DFT results

compound  space group  system  observed  functional  remark  result
TlCrGeTe3  No. 11  -  -  r²SCAN+rVV10  -  size of the spin moment per chromium atom with spin-orbit interaction included 3.18 μ_B; total spin magnetization with SOC 3.01 μB per formula unit
ruarsite (RuAsS)  P21/c  -  density = 7.08 g/cm³ (ruarsite)  r²SCAN+rVV10  -  mass per unit volume 7.15 g cm⁻³; decomposition energy (negative if stable) -17 meV/atom; cohesion energy 4.90 eV atom⁻¹
Co3B  No. 62  dilute O(B)  -  r2SCAN  with a chemical potential of -0.57 eV for the replaced atom  impurity solution energy relative to its pure element -0.20 eV
LaRhGeSi2  No. 107  -  -  r2SCAN  -  Vzz(La) 0.76 ×10²¹ V/m²; lanthanum electric field gradient (EFG) asymmetry parameter 0.00; magnitude of CQ(La) 3.77 MHz; maximum lanthanum nuclear quadrupole resonance (NQR) frequency 0.808 MHz; Vzz(Rh) -2.66 ×10²¹ V/m²; rhodium electric field gradient (EFG) asymmetry parameter 0.00
a-Al–Y–Hf–O (18.8 at.% Al, 11.1 at.% Y, 8.4 at.% Hf and 61.7 at.% O)  -  -  -  r²SCAN+rVV10  a learned potential made the glass; this method failed its lab check; its conductivities tend to be low  Allen-Feldman thermal conductivity at 100 K 0.393 W/m-K; Allen-Feldman thermal conductivity at 150 K 0.567 W/m-K; Allen-Feldman thermal conductivity at 200 K 0.701 W/m-K; Allen-Feldman thermal conductivity at 250 K 0.800 W/m-K; Allen-Feldman thermal conductivity at 400 K 0.964 W/m-K; Allen-Feldman thermal conductivity at 500 K 1.02 W/m-K
Ba3MnSb2O6(10-10) slab  No. 164  15.0 Å film  -  PBEsol  -  surface energy γ 0.6 J/m^2
InTe  Fm-3m  -  -  r²SCAN+rVV10  -  bare intraband plasma frequency ħω_p 6.80 eV; lowest plasmon energy 1.64 eV; interband absorption edge 1.74 eV; spectral width of the transmission window above the plasmon 0.09 eV; total solar absorptance of an opaque surface 38 %; luminous transmittance of a 10 nm thick film 29 %
SnGeSeTe  R3m  +2% biaxial strain in the (10-10) plane, other dimensions held  -  PBEsol  doubtful: the gap is so narrow that the bands may be inverted  electron effective mass m* 0.18 m_e
Pd2Zn3  No. 166  -  -  PET-MAD-S 1.6 (machine-learned potential)  without LO-TO splitting  highest optical phonon frequency at Γ 203 cm^-1
Fe3Al2Si3O12  Cc  -  -  r²SCAN+U  -  Nv at 300 K 1.4e+21 per cm³; E(VB) − E(VB−1) in the spin channel of the valence-band maximum 0.00 eV; energy separation between the spin-up and spin-down valence-band maxima 0.09 eV
KPb4Se5  No. 12  -  -  r²SCAN+rVV10  -  mass per unit volume 7.22 g cm⁻³; decomposition energy (negative if stable) 28 meV/atom; cohesion energy 3.42 eV atom⁻¹; N(EF) 0.56 per eV per atom
Pd(111) deposited on In4Sn3O12(001)  -  -  -  r²SCAN+rVV10  -  minimum distance across the interface d_min 2.05 angstrom; interface dipole barrier -0.303 eV